CuScSTe (C2/m, #12) was studied in SevenNet-l3i5+D3(BJ) (machine-learned potential), where its conventional cell volume equals 331.7 Å³ and its number of atoms in the cell equals 16.

Within r²SCAN, iron diboride (P6/mmm, #191) is found to have a unit cell volume of 22.41 Å³, a number of formula units Z of 1 and a volume per atom of 7.470 Å³.

Within r²SCAN, TiYO$_3$F (C2/m, #12) is found to have a unit cell volume of 325.2 Å³, a number of atoms in the cell of 24 and a volume per atom of 13.55 Å³.

In$_2$AlGaAs$_4$ (P2/m, #10) was studied in HSE06, where its unit cell volume equals 174.2 Å³ and its number of atoms in the cell equals 8.

Ga$_2$Cd (I4/mmm, #139) was studied in LDA, where its unit cell volume equals 111.8 Å³, its number of formula units Z equals 2 and its volume per atom equals 18.64 Å³.

Within PBE, TaNbC2 (P-6m2) is found to have a cell volume V of 52.65 Å³, a number of formula units Z of 1 and a volume per atom of 13.16 Å³.

Within r2SCAN+rVV10, Be$_2$Cs$_2$S$_3$ (C2/c, #15) is found to have a conventional cell volume (Z = 4) of 801.6 Å³.

Within SevenNet-l3i5 (machine-learned potential), alpha-cobalt is found to have a volume of the unit cell (2 atoms) of 21.62 Å³.

Within HSE12s, PdPtZr$_6$ (Pm$\bar{3}$, #200) is found to have a conventional cell volume (Z = 1) of 162.3 Å³.

Within r²SCAN, Ni$_{12}$Tm$_2$As$_7$ (P$\bar{6}$, #174) is found to have a cell volume V of 281.0 Å³ and a number of formula units Z of 1.

hypochlorous acid (Cmc2$_1$, #36) was studied in r2SCAN+rVV10, where its unit cell volume equals 174.7 Å³ and its number of atoms in the cell equals 12.

Mo$_4$HfSc (F$\bar{4}$3m, #216) was studied in r²SCAN, where its volume of the conventional unit cell (24 atoms) equals 431.5 Å³.